r2SCAN meta-GGA predicts that CaNb<sub>2</sub>F<sub>11</sub> [#72] has a magnetic moment of 1.00 μB per formula unit. r2SCAN meta-GGA predicts that Co<sub>2</sub>Zn<sub>2</sub>Ge [#164] has a magnetic moment of 0.00 μB per formula unit. r2SCAN-L predicts that skutterudite CeRu₄P₁₂ has a magnetic moment of 0.00 μB per formula unit. r2SCAN+rVV10 predicts that Cs<sub>2</sub>MnHfSe<sub>4</sub> [#70] has a magnetic moment of 0.00 μB per formula unit. r2SCAN meta-GGA predicts that Co2Pt [P-3m1] has a magnetic moment of 4.10 μB per formula unit. r2SCAN+rVV10 predicts that Cu<sub>2</sub>GeTe<sub>2</sub>S [#44] has a magnetic moment of 0.00 μB per formula unit. r2SCAN meta-GGA predicts that NaAg<sub>4</sub>F<sub>5</sub> [#87] has a magnetic moment of 0.00 μB per formula unit. HSE06 hybrid DFT gives MnPt<sub>2</sub>Ni<sub>4</sub> [#2] (remark: doubtful: the run may have ended in a false, metastable or unconverged electronic or spin state; another spin order may be lower) a magnetic moment of 8.25 μB per formula unit. r2SCANh gives CuNiMnO<sub>4</sub> [#74] a magnetic moment of 4.00 μB per formula unit. r2SCAN meta-GGA gives Rb<sub>2</sub>CaHf<sub>11</sub>N<sub>16</sub> [#14] a magnetic moment of 0.00 μB per formula unit. r2SCAN+U predicts that MgCd<sub>2</sub>FeSn<sub>2</sub>O<sub>8</sub> [#5] has a magnetic moment of 0.00 μB per formula unit. DFT (PBEsol) predicts that ThCrS<sub>3</sub> [#62] (remark: not the ground state) has a magnetic moment of 2.33 μB per formula unit. r2SCAN meta-GGA gives Zr<sub>2</sub>Mn<sub>3</sub>Ge [#194] a magnetic moment of 0.00 μB per formula unit. r2SCAN+rVV10 gives Fr<sub>3</sub>Rb<sub>2</sub>(O<sub>2</sub>)<sub>4</sub> [#12] a magnetic moment of 3.00 μB per formula unit. r2SCAN+rVV10 gives Na<sub>2</sub>TiO<sub>3</sub> [#15] a magnetic moment of 0.00 μB per formula unit. r2SCAN+rVV10 gives Pt<sub>2</sub>In<sub>2</sub>Te<sub>5</sub> [#194] a magnetic moment of 0.00 μB per formula unit. r2SCAN meta-GGA predicts that TiFeO<sub>3</sub> [#221] (remark: another spin order may be lower) has a magnetic moment of 5.17 μB per formula unit. r2SCAN meta-GGA gives K<sub>2</sub>Mg<sub>3</sub>AgSb<sub>3</sub> [#174] a magnetic moment of 0.00 μB per formula unit. r2SCAN meta-GGA predicts that HfBe<sub>5</sub> [#191] has a magnetic moment of 0.00 μB per formula unit. r2SCAN meta-GGA predicts that Nb<sub>4</sub>InB<sub>6</sub>S<sub>2</sub> [#187] has a magnetic moment of 0.00 μB per formula unit. HSEsol predicts that KNa<sub>2</sub>BiCl<sub>6</sub> [#146] has a magnetic moment of 0.00 μB per formula unit. r2SCAN+rVV10 gives ZnMn2S3 [Cm] a magnetic moment of 0.00 μB per formula unit. DFT (PBEsol) gives LiPt<sub>3</sub>B [#189] a magnetic moment of 0.00 μB per formula unit. HSE06 hybrid DFT predicts that MgAgAs [#216] has a magnetic moment of 0.00 μB per formula unit. r2SCAN meta-GGA gives CdZnSi<sub>2</sub>P<sub>4</sub> [#121] a magnetic moment of 0.00 μB per formula unit. r2SCAN+rVV10 predicts that Mg<sub>3</sub>HfBe<sub>2</sub>B<sub>26</sub> [#5] has a magnetic moment of 0.00 μB per formula unit. r2SCAN+rVV10 gives K<sub>2</sub>TiS<sub>3</sub> [#15] a magnetic moment of 0.00 μB per formula unit. r2SCAN+rVV10 gives Pb<sub>2</sub>ThO<sub>4</sub> [#139] a magnetic moment of 0.00 μB per formula unit. r2SCAN meta-GGA predicts that Li<sub>2</sub>Y<sub>2</sub>Zn<sub>15</sub> [#166] has a magnetic moment of 0.00 μB per formula unit. r2SCAN meta-GGA predicts that La8BiP6S [Fm-3m] has a magnetic moment of 0.00 μB per formula unit. r2SCAN meta-GGA gives ZrSnSe4 [Imm2] a magnetic moment of 0.00 μB per formula unit. r2SCAN+U predicts that V<sub>2</sub>O<sub>3</sub>F [#63] has a magnetic moment of 3.0 μB per formula unit.